Computed values

When Pu<sub>3</sub>BiNa<sub>4</sub>S<sub>8</sub> (R-3m) is calculated with DFT-r2SCAN, the on-site magnetic moment m_Pu is 4.75 μB.
When SnZn<sub>2</sub>Ag<sub>5</sub> (I4/mmm) is calculated with DFT-r2SCAN, the Ag 4d partial density of states at the Fermi level per eV per Ag atom is 0.043, the Zn 3d partial density of states at the Fermi level per eV per Zn atom is 0.004, the Sn 5s partial density of states at the Fermi level per eV per Sn atom is 0.10 and the Sn 5p partial density of states at the Fermi level per eV per Sn atom is 0.45.